Calculations on Ti4NiAl (I422) with rMS-RPBEl yield a ΔE_f of -0.18 eV/atom.